DFT results

crystal & symmetry & method & result \\
\hline
K$_2$NaAuF$_6$ & Fm$\bar{3}$m & PBEsol & unit cell volume 636.9 Å³; number of formula units Z 4 \\
Sc$_2$CuAuGa$_2$ & Pmc2$_1$ & PET-MAD-S 1.6 (machine-learned potential) & volume of the conventional unit cell (Z = 2) 208.1 Å³; volume per atom 17.34 Å³ \\
Y$_3$NiAg$_2$In$_3$ & P$\bar{6}$2m & r2SCAN & volume of the conventional unit cell (Z = 1) 198.5 Å³ \\
KCu$_3$WS$_4$ & P2$_1$ & r2SCANh & conventional cell volume 1265 Å³; number of atoms in the cell 54 \\
beta1-Cu$_3$Al & Fm$\bar{3}$m & PBEsol & volume of the unit cell (16 atoms) 191.9 Å³; volume per atom 11.99 Å³ \\
Ta$_2$NbCN$_2$ & Pm & PBEsol & unit cell volume 68.82 Å³; number of atoms in the cell 6 \\
CdZn$_5$Se$_4$Te$_2$ & P31m & PBEsol & cell volume V (12 atoms) 301.3 Å³ \\
MnB$_4$ & Pnnm & r2SCAN & unit cell volume (Z = 2) 71.94 Å³; volume per atom 7.194 Å³ \\
Y$_4$GeTe$_3$ & Cmmm & r2SCAN & volume of the unit cell (16 atoms) 457.4 Å³; volume per atom 28.59 Å³ \\
AlB$_2$ & P6/mmm & PBEsol & cell volume V 25.41 Å³; number of atoms in the cell 3 \\
Nb$_6$Cu$_7$ & R$\bar{3}$m & PET-MAD-S 1.6 (machine-learned potential) & conventional cell volume (hexagonal axes) 564.1 Å³; number of formula units Z 3; volume per atom 14.46 Å³ \\
Pb$_5$Si$_2$C & P3m1 & PBEsol & volume of the conventional unit cell 208.9 Å³; number of formula units Z 1; volume per atom 26.11 Å³ \\